Computed values

Sc2HfFe [Cmcm] | r²SCAN | volume of the conventional unit cell (Z = 4): 321.1 Å³